Task: estimate the r²SCAN result for Ba3Mg2ZnCu6 (space group C2/m, no. 12).
Answer: mean distance from Mg to its 6 nearest neighbours 2.644 Å and mean distance from Zn to its 6 nearest neighbours 2.515 Å